Simulation summary

crystal	symmetry	theory	unit cell volume [Å³]	number of atoms in the cell
cubic FrCs3At4	No. 229	r2SCANh	847.0	16